Cd3BeTe4 (No. 31); HSE06; net magnetic moment μ: 0.00 Bohr magnetons per atom
Ti3Ir2CuGaAl2 (No. 38); r2SCAN; density of states at the Fermi energy including spin-orbit interaction: 0.30 per eV per atom